Computed values

At the r2SCAN level, YNiAl<sub>6</sub> (space group P4/mmm, no. 123) shows an interband ε2 (3 eV) of 23 and an interband ε2 (5 eV) of 6.2.
At the HSE06 level, a (101)-oriented surface of Hf<sub>4</sub>FeSi (space group P4/mcc, no. 124) (4.1 Å thick layer) shows a calculated band gap of 0.0 eV.
At the r²SCAN+rVV10 level, C<sub>12</sub>H<sub>10</sub>Ho<sub>2</sub>O<sub>16</sub> (space group P-1, no. 2) shows a hole mass (at 22° from [1−1−1]) of 2.5 m_e and a hole mass (at 7° from [111]) of 5.1 m_e.
According to r²SCAN + spin-orbit coupling, Ge<sub>2</sub>TeS<sub>2</sub> (space group Cc, no. 9) has a undoped Seebeck coefficient with scattering by density of states (900 K) of 31 μV/K.